r2SCAN+rVV10 with HSE06 band edges predicts that the CuAu(101)/LaScO₃(001) (orthorhombic perovskite type) interface has an electron barrier of 2.66 eV.

r2SCAN with HSE06 band edges predicts that a Ta₂B/β-Ga₂O₃(001) stack (remark: this method failed its lab check) has an electron barrier of 0.04 eV and a hole barrier of 4.15 eV.

r2SCAN+rVV10 with HSE06 band edges gives Ta₂Se₃(101̄) on top of BaSiF₆(101̄0) (remark: this method failed a lab check: a barrier's change between two metals on one substrate) an electron barrier of 4.04 eV and a hole barrier of 6.27 eV.

r2SCAN+rVV10 with HSE06 band edges gives Re(101̄0) on top of rhombohedral CuAlO₂(011̄2) (remark: this method failed a lab check: a barrier's change between two metals on one substrate) an electron barrier of 1.55 eV and a hole barrier of 1.94 eV.

r2SCAN with hybrid band edges predicts that amorphous Ti0.7Sr0.3O1.7 on 4H-SiC (remark: a learned potential made the glass; this method failed a lab check: barrier for electrons) has an electron barrier of -0.272 eV.

r2SCAN+rVV10 with HSE06 band edges gives NiSb(101̄0) on top of NdBO₃(100) (remark: this method failed a lab check: a barrier's change between two metals on one substrate; 4f levels left out) an electron barrier of 2.75 eV and a hole barrier of 3.67 eV.

r2SCAN with HSE06 band edges predicts that PtCoO2 on 6H-SiC(0001) (remark: this method failed its lab check) has an electron barrier of 1.67 eV and a hole barrier of 1.24 eV.

r2SCAN+rVV10 with HSE06 band edges gives Pt(111) on top of CaO₂(001) (remark: this method failed a lab check: a barrier's change between two metals on one substrate) an electron barrier of 3.34 eV and a hole barrier of 1.77 eV.

r2SCAN with HSE06 band edges gives Pt3Pb on InAlAs2(001) (remark: this method failed its lab check) an electron barrier of 0.68 eV and a hole barrier of 0.68 eV.

r2SCAN with HSE06 band edges predicts that a TaC/InGaP₂(110) stack (remark: this method failed a lab check: a barrier's change between two contacts on one III–V crystal; this method failed a lab check: a barrier's change between two nitrides or other such compounds on Si or Ge) has an electron barrier of 0.52 eV and a hole barrier of 1.22 eV.

r2SCAN+rVV10 with HSE06 band edges gives monolayer SnSe contacted by NbC(100) (remark: the sheet didn't stay whole; this method failed a lab check: a barrier's change between two contacts, against spectra) an electron barrier of 0.407 eV and a hole barrier of 1.14 eV.

r2SCAN+rVV10 with HSE06 band edges predicts that the Rh(001)/YVO₄(100) (zircon type) interface has an electron barrier of 0.66 eV.

r2SCAN+rVV10 with HSE06 band edges gives Ca(100) on top of AlInN₂(100) [wurtzite (11-20)] (remark: this method failed a lab check: a barrier's change between two metals on one substrate) an electron barrier of 1.36 eV and a hole barrier of 1.15 eV.

r2SCAN+rVV10 with HSE06 band edges predicts that Ti₅Si₃(101̄0) on top of In₂O₃(110) (remark: this method failed a lab check: a barrier's change between two metals on one substrate) has an electron barrier of -0.538 eV and a hole barrier of 3.14 eV.

r2SCAN with hybrid band edges predicts that a-Sc₀.₉Al₀.₁O₁.₅ on Si (remark: a learned potential made the glass; this method failed its lab check) has an electron barrier of 1.549 eV and a hole barrier of 3.294 eV.

r2SCAN with HSE06 band edges predicts that a RuAl/BeTe(001) stack (remark: this method failed a lab check: a barrier's change between two contacts on one III–V crystal; this method failed a lab check: a barrier's change between two nitrides or other such compounds on Si or Ge) has an electron barrier of 2.24 eV and a hole barrier of 0.17 eV.